Calculated properties

Calculations on GaSr$_2$Ge$_3$ in Cm with r2SCAN (remark: metallic, and in good metals electrons carry most of the heat) yield a bulk over shear modulus of 1.39, a longitudinal sound speed of 4.43 km/s, a transverse sound speed of 2.68 km/s, a mean sound speed of 2.96 km/s, a Debye temperature of 301 K and a minimum lattice thermal conductivity of 0.63 W/(m K). Calculations on N vacancy in Zr3N4 in Pnma (site 4c at 0.01 0.25 0.77, in equilibrium with the phases into which the crystal would decompose) with r2SCAN with HSE06 band edges (remark: further charges may be stable) yield a formation energy with Fermi level at valence band top (charge +3) of -2.19 eV, a formation energy with Fermi level at valence band top (charge +2) of -1.01 eV and a formation energy with Fermi level at valence band top (charge +1) of 0.46 eV. Calculations on sodalite-type Al$_6$Cd$_4$O$_{12}$Te with r2SCAN + spin-orbit coupling yield a valence spin splitting of 0.00 meV and a conduction spin splitting of 0.00 meV. Calculations on InBiS$_3$ in Ama2 with r2SCAN and r2SCAN+rVV10 yield an electronic permittivity of 8.02, an ionic permittivity of 13.4, a refractive index of 2.83, a birefringence of 0.529, a reflectance below the gap of 0.229 and an electronic polarisability of 21.0 Å³ per formula unit.